Computed values

NiRuCl6 (P-31c)
functional: r²SCAN+U+rVV10
cell volume V: 354.9 Å³
number of formula units Z: 2
volume per atom: 22.18 Å³

InTaSe4 (P2/m)
functional: PBE+D3(BJ)
conventional cell volume (6 atoms): 144.6 Å³